Computed values

Within r2SCAN+rVV10, Hf<sub>2</sub>PS<sub>2</sub> in R-3m is found to have an ε<sub>2</sub> at 0.5 eV excluding the intraband (Drude) term of 0.00, an ε<sub>2</sub> at 0.75 eV excluding the intraband (Drude) term of 0.08, an ε<sub>2</sub> at 1 eV excluding the intraband (Drude) term of 1.1, an ε<sub>2</sub> at 1.25 eV excluding the intraband (Drude) term of 3.9, an ε<sub>2</sub> at 1.5 eV excluding the intraband (Drude) term of 8.6 and an ε<sub>2</sub> at 2 eV excluding the intraband (Drude) term of 15. Within r2SCAN+U, CrWO<sub>4</sub> in P2<sub>1</sub>/c is found to have a formation energy of -2.23 eV atom⁻¹. Zr5C4O in Immm was studied in r2SCAN meta-GGA, where its mean Bader basin volume V<sub>Bader</sub> of Zr equals 11.7 Å³, its mean Bader basin volume V<sub>Bader</sub> of C equals 14.6 Å³ and its mean Bader basin volume V<sub>Bader</sub> of O equals 12.3 Å³. ScAuCuGa in F-43m was studied in EV93, where its density of states N(E) averaged over approximately E<sub>F</sub> ± 0.2 eV equals 0.365 states/eV per atom and its average electron speed at the Fermi level equals 6.238 10⁵ m/s.